DFT results

Cu2SiSe3 in Cc, (13-3) surface, ending in Cu2SiSe3 over Cu2SiSe3, from the bulk band edges
functional: DFT-r2SCAN
surface electron affinity χ: 4.53 eV

Zr2PtSi2 in P4/mbm, (100) surface, 6.3 Å film
functional: r²SCAN+SOC
surface electron affinity χ: 3.68 eV